Task: estimate the r²SCAN+rVV10 result for La4PSe3 in Cmmm.
Answer: bandwidth of hyperbolic dispersion 0.00 eV and ⟨ε2^inter⟩ (800–2500 nm) 8.2

Task: estimate the vdW-DF-cx result for CdZn3S3Se in R3m, rhombohedral.
Answer: V/N 22.1 A^3/atom

Q: What does r²SCAN+rVV10 give for GaAl2MoTe6 in P2/c (remark: the magnetic order is undecided)?
A: The net magnetization is 0.00 Bohr magnetons per atom.

Task: estimate the MN15-L result for Mg2NbO3 in P-3m1 (on the lattice of Mg2VO3).
Answer: near-Fermi-level density of states (DOS, window half-width ≈ 0.2 eV) 0.150 states/eV per atom

Q: What does r²SCAN+rVV10 give for C14H17BrCl2N2S in P-1?
A: The occupation n_2p per C atom is 2.8, the occupied C 2p band centre relative to the VBM is -4.89 eV, the occupation n_1s per H atom is 0.6, the occupied H 1s band centre relative to the VBM is -5.27 eV, the occupation n_2p per N atom is 3.7 and the occupied N 2p band centre relative to the VBM is -6.40 eV.

Q: What does r²SCAN+U give for Fe2TiV3(PO4)6 in P1, triclinic?
A: The mean Bader atomic volume of iron is 11.1 Å³, the mean Bader atomic volume of titanium is 6.8 Å³, the mean Bader atomic volume of vanadium is 7.5 Å³, the mean Bader atomic volume of phosphorus is 2.8 Å³ and the mean Bader atomic volume of oxygen is 15.1 Å³.

Task: estimate the OFR2 result for HfNbAl4 in F-43m, cubic.
Answer: V/N 16.2 A^3/atom

Q: What does derived from the RPA on the spins' coupling (on r²SCAN+U's orbitals) give for KFeH4P4O14 in P-1 (remark: too small to rank the orders)?
A: The EFM − E_AFM for the lowest antiparallel configuration (RPA) is 1.2 meV per magnetic atom.

Q: What does hybrid DFT (HSE06) give for ordered In0.5Al0.5O in Pna21, orthorhombic?
A: The calculated minimum vertical band gap is 2.657 eV.

Q: What does r²SCAN+rVV10 give for ScI2 in P63mc, hexagonal?
A: The occupation n_3d per Sc atom is 1.9, the occupied Sc 3d band center relative to the Fermi level is -2.82 eV, the occupation n_5p per I atom is 5.3 and the occupied I 5p band center relative to the Fermi level is -4.92 eV.

Task: estimate the r²SCAN+rVV10 with HSE06 band edges result for an AlInP2(112) (P-4m2) [zincblende (110)]/MgGeO3(010) (C2/c) heterostructure.
Answer: hole barrier from AlInP2 into MgGeO3 2.18 eV and electron barrier from MgGeO3 into AlInP2 -0.22 eV

Q: What does DFT (r2SCAN) give for FeIr2 in Cmcm, orthorhombic (remark: metallic, and in good metals electrons carry most of the heat)?
A: The bulk-to-shear modulus ratio is 1.98, the longitudinal elastic wave velocity (vl) is 5.13 km/s, the sound velocity vT (shear mode) is 2.82 km/s, the mean sound velocity vm is 3.15 km/s, the Debye temperature TD is 392 K and the lower limit of lattice thermal conductivity is 1.1 W/(m K).

Q: What does r²SCAN+rVV10 give for a neutral Te monovacancy (VTe) in Ag2GaAlTe4 in I-4, tetragonal (Te-rich)?
A: The formation energy without structural relaxation is 3.76 eV and the total moment difference (final − initial) is 0.0 μB.

Q: What does r²SCAN+rVV10 and r²SCAN give for HfZrS4 in C2/m, monoclinic?
A: The band center of the strongest IR absorption is 158 1/cm, the maximum IR mode intensity is 2087 km/mol, the sum of infrared (IR) band intensities is 4357 km/mol and the highest polar LO phonon frequency is 342 1/cm.

Q: What does r²SCAN+rVV10 give for BaCaZnTe3 in Cmcm, orthorhombic?
A: The calculated bandgap is 1.64 eV.

Q: What does GAM give for SnC in P42/mnm, tetragonal?
A: The V/N is 17.3 A^3/atom.

Task: estimate the DFT (r2SCAN) result for CsBaZnF6 in Imma.
Answer: calculated bandgap 0.41 eV

Q: What does hybrid DFT (HSE06) give for betaII-Li2MnSiO4 (110) (outermost layer Mn, subsurface O, from the bulk band edges)?
A: The surface IP is 5.42 eV.

Q: What does r²SCAN+U+rVV10 give for Cs2MoI2Cl4 in I4/mmm, tetragonal?
A: The Mo–Cl nearest-neighbor distance is 2.39 Å, the Mo–I nearest-neighbor distance is 2.81 Å and the Cs–Cl nearest-neighbor distance is 3.77 Å.

Task: estimate the DFT (r2SCAN) result for CsIOF4 in Pnma.
Answer: average net Bader charge per Cs atom 0.95 e, average net Bader charge per I atom 2.97 e, average net Bader charge per O atom -1.09 e and average net Bader charge per F atom -0.71 e

Q: What does DFT (r2SCAN) give for Ag8Te2S in C2/m, monoclinic?
A: The V/N is 21.3 A^3/atom.

Q: What does r²SCAN+rVV10 and r²SCAN give for Nb2PS10 in P21212, orthorhombic?
A: The highest transverse thin-film piezoelectric coefficient e31,f is 0.03 C/m2 and the (e31,f²/ε)_max is 0.01 GPa.

Q: What does DFT (r2SCAN) give for Zn2In2Sn in P4/mbm, tetragonal?
A: The size of the In NMR quadrupolar coupling CQ is 112 MHz, the highest NQR transition frequency for In is 18.2 MHz, the Vzz(Sn) is 5.74 ×10²¹ V/m² and the asymmetry parameter of the electric field gradient at Sn is 0.00.

Task: estimate the PBEsol+DMFT result for Ru3Rh3Co (11-20) in R3m, rhombohedral (4.0 Å film).
Answer: largest paramagnetic-state d-shell local moment at long times 1.413 μB, max. d-shell μ_inst 1.855 μB and mass enhancement factor 2.236